Simulation summary

Within optB88-vdW, pyrite-type rhodium diselenide is found to have a total magnetic moment per formula unit of 0.00 μB.

Within r²SCAN, monoclinic CuGe<sub>2</sub>P<sub>3</sub> (space group Cc) is found to have a magnetic moment of 0.00 μB per formula unit.

Within r²SCAN, OsRh2Ir2 (space group I4/mmm) is found to have a total spin moment per formula unit of 0.00 μB.

tetragonal Al<sub>2</sub>Co<sub>2</sub>IrMn<sub>2</sub>Pt (space group P-4m2) was studied in HSEsol, where its total spin moment per formula unit equals 10.05 μB.

Within rev-vdW-DF2, cubic NF<sub>3</sub> (trifluoramine) (space group Fd-3) is found to have a total magnetic moment of 0.00 μB/formula unit.

Within B3LYP, orthorhombic Ba<sub>3</sub>MoN<sub>4</sub> (barium molybdenum nitride) (space group Pbca) is found to have a total magnetic moment of 0.00 μB/formula unit.

Within r²SCAN, orthorhombic Ba<sub>2</sub>Cl<sub>2</sub>O<sub>2</sub>Zn (space group Cmce) is found to have a total spin moment of 0.00 μB per formula unit.

monoclinic H<sub>3</sub>Li<sub>3</sub>O<sub>2</sub> (space group P2<sub>1</sub>/m) was studied in r²SCAN+D4, where its total spin moment equals 0.00 μB/formula unit.

tetragonal Fe<sub>6</sub>Al<sub>9</sub>Ge (iron aluminum germanide) (space group P4mm) was studied in PBEsol, where its magnetic moment equals 0.00 μB per formula unit.

monoclinic AsLiSTe (space group Cm) was studied in r²SCAN+D4, where its total magnetic moment equals 0.00 μB/formula unit.

Ca3Ga (space group P42/n) was studied in r²SCAN, where its total magnetic moment equals 1.0 μB/formula unit.

orthorhombic SrCaNb<sub>2</sub>O<sub>6</sub> (strontium calcium niobium oxide) (space group Pmc2<sub>1</sub>) was studied in r²SCAN, where its net moment equals 0.00 μB/formula unit.

monoclinic Co<sub>4</sub>Fe<sub>4</sub>GeSi<sub>3</sub> (space group Pm) was studied in r²SCAN (remark: another spin order may be lower), where its net moment m per formula unit equals 14.11 μB.

MnPd2 (space group Pnma) was studied in PBE, where its magnetic moment equals 0.00 μB/formula unit.

hexagonal Mg<sub>2</sub>Ti<sub>3</sub>O<sub>8</sub> (magnesium titanium oxide) (space group P6<sub>3</sub>mc) was studied in r²SCAN+rVV10, where its net moment m per formula unit equals 0.00 μB.

Within r²SCAN, rhombohedral LiCaCuF<sub>6</sub> (lithium calcium copper fluoride) (space group R-3) is found to have a magnetic moment of 0.00 μB/formula unit.